{"formula": "BaC2", "sg": "R-3m", "xc": "DFT (r2SCAN)", "cell volume V (hexagonal axes) [Å³]": 515.2, "number of formula units Z": 9, "volume per atom [Å³]": 19.08}
{"formula": "BaCa3Sn8", "sg": "R32", "xc": "HISS", "conventional cell volume (hexagonal axes, 36 atoms) [Å³]": 1199}
{"formula": "ordered Zr0.5Ti0.5Cu", "sg": "Pmma, no. 51", "xc": "PET-OMat-S (machine-learned potential)", "cell volume V (8 atoms) [Å³]": 128.6}
{"formula": "IrAg2Cu3", "sg": "P2/m", "xc": "SCAN+rVV10", "cell volume V [Å³]": 80.63, "number of atoms in the cell": 6}
{"formula": "Ti5Au4", "sg": "C2/m", "xc": "DFT (r2SCAN)", "unit cell volume (Z = 4) [Å³]": 612.0}
{"formula": "Sr2Cu2MgO2Se2", "sg": "I4/mmm, no. 139", "xc": "DFT (r2SCAN)", "volume of the unit cell [Å³]": 302.2, "number of formula units Z": 2}
{"formula": "Rb3Ta2AsS11", "sg": "Cc, no. 9", "xc": "vdW-DF-cx", "unit cell volume [Å³]": 1735, "number of formula units Z": 4}
{"formula": "RuSn4", "sg": "P3121", "xc": "DFT (r2SCAN)", "unit cell volume [Å³]": 347.0, "number of formula units Z": 3}
{"formula": "AlIn2Ga3PAs5", "sg": "R3, no. 146", "xc": "rSCAN", "conventional cell volume (hexagonal axes) [Å³]": 869.9, "number of atoms in the cell": 36}
{"formula": "CuNiFeKrS4", "sg": "C2/m", "xc": "r²SCAN+rVV10", "unit cell volume [Å³]": 1268, "number of atoms in the cell": 64}
{"formula": "BiCuTiO4", "sg": "Pc, no. 7", "xc": "r²SCAN+rVV10", "unit cell volume [Å³]": 535.5, "number of atoms in the cell": 42}
{"formula": "Sc2NiTl", "sg": "P4/mmm, no. 123", "xc": "DFT (PBEsol)", "volume of the unit cell (Z = 1) [Å³]": 74.94}
{"formula": "LiNbO3-type MgTiO3", "sg": "R3c, no. 161", "xc": "DFT (PBEsol)", "volume of the conventional unit cell (hexagonal axes, 30 atoms) [Å³]": 304.7, "volume per atom [Å³]": 10.16}
{"formula": "CaZn2N2", "sg": "P-3m1, no. 164", "xc": "r²SCAN+D4", "volume of the conventional unit cell [Å³]": 60.65, "number of formula units Z": 1}
{"formula": "Ti4Mn4Co4SnGe3", "sg": "P-43m, no. 215", "xc": "DFT (PBEsol)", "unit cell volume (16 atoms) [Å³]": 196.0}
{"formula": "ZnTi3N2", "sg": "P63/mmc", "xc": "DFT (r2SCAN)", "unit cell volume (Z = 2) [Å³]": 142.3}